DFT results

With r²SCAN, we obtain for the barium strontium bismuth oxide BaSr₃Bi₂O (space group I4mm, #107) a volume of the unit cell of 465.2 Å³ and a number of atoms in the cell of 14.

With MACE-MPA-0 (machine-learned potential), we obtain for L10 PtNi (space group P4/mmm) a volume of the conventional unit cell (Z = 1) of 26.79 Å³.

With r²SCAN, we obtain for Pd4PtSn (space group Cmmm) a cell volume V (Z = 2) of 188.5 Å³.

With r²SCAN, we obtain for the sodium zirconium nitride Na₃Zr₆N₈ (space group P3̄m1, #164) a unit cell volume (Z = 1) of 233.8 Å³.